Computed values

Within hybrid DFT (HSE06), a (001) slab of hemisodium phosphate (Na(H$_{3}$PO$_{4}$)(H$_{2}$PO$_{4}$)) (#14) (terminated by H (out of HO$_{2}$), with O (out of PO), H, O, P (out of PO), 2 O (out of HO$_{2}$) and HO$_{2}$ beneath, from the bulk band edges) is found to have a surface ionization energy of 8.30 eV.
Ba(ClO$_{3}$)$_{2}$·H$_{2}$O (#15) was studied in hybrid DFT (HSE06), where its calculated energy band gap equals 7.10 eV.
Zr$_{2}$ZnGa$_{5}$ intermetallic (#65) was studied in HISS+SOC, where its electronic DOS in a window of about ±0.2 eV centered on the Fermi energy equals 0.329 states/eV per atom.
ScWAs$_{3}$ (scandium tungsten arsenide) (#139) was studied in r2SCAN+rVV10, where its total magnetic moment per atom equals 0.00 Bohr magnetons per atom.
P63/mmc LiNbO2(0001) on R-3 ZnPdF6(0001) was studied in r2SCAN+rVV10 with HSE06 band edges, where its valence band discontinuity ΔE$_{v}$ (positive if higher in LiNbO$_{2}$) equals 3.06 eV and its conduction band discontinuity ΔE$_{c}$ (positive if higher in LiNbO$_{2}$) equals 1.52 eV.
La$_{3}$SbPO (#11) was studied in r2SCAN+rVV10, where its minimum lanthanum–oxygen bond distance d$_{min}$ equals 2.34 Å, its minimum lanthanum–phosphorus bond distance d$_{min}$ equals 2.93 Å and its minimum lanthanum–antimony bond distance d$_{min}$ equals 3.26 Å.
ZrTaCN (#160) was studied in r2SCAN+SOC, where its volume per atom equals 11.7 Å³ per atom.
I-42d MgSiAs2(001) on I-42d CdGeAs2(100), fit 3 was studied in r2SCAN+rVV10 with dielectric-dependent hybrid r2SCAN band edges (remark: not checked against measurements), where its valence band discontinuity ΔE$_{v}$ (positive if higher in MgSiAs$_{2}$) equals -0.48 eV and its conduction band discontinuity ΔE$_{c}$ (positive if higher in MgSiAs$_{2}$) equals 1.04 eV.
KBiNb$_{2}$O$_{6}$ (potassium bismuth niobium oxide) (#99) was studied in PBEsol+DMFT, where its maximum dynamically screened moment of a d shell in the paramagnetic state equals 0.222 μ_B, its largest instantaneous d-shell moment m$_{inst}$ equals 1.477 μ_B and its effective mass enhancement equals 1.246.
CoIr intermetallic (#12) was studied in DFT (r2SCAN), where its average net Bader charge per Co atom equals 0.40 e and its average net Bader charge per Ir atom equals -0.40 e.
Within DFT (r2SCAN), CaCu4Au8 (I4/mmm) is found to have a formation enthalpy of -0.25 eV atom⁻¹.
Within DFT (r2SCAN), Ti$_{9}$Co$_{2}$Ru$_{18}$B$_{8}$ (titanium cobalt ruthenium boride) (#127) is found to have a mean Bader atomic volume of titanium of 9.2 Å3, a mean Bader atomic volume of cobalt of 10.8 Å3, a mean Bader atomic volume of ruthenium of 16.3 Å3 and a mean Bader atomic volume of boron of 7.4 Å3.